Simulation summary

cubic dirubidium sulfide, (111) facet by the study of adsorption in HSE06+D4 (starting from r2SCAN+rVV10's structures) (remark: at this coverage) → hydrogen adsorption energy E_ads at the HSE06-D4 level 0.84 eV
HfTi4N4 (I4/m, no. 87), (310) facet by the study of adsorption in HSE06+D4 (starting from r2SCAN's structures) → hydrogen adsorption energy E_ads at the HSE06-D4 level -0.815 eV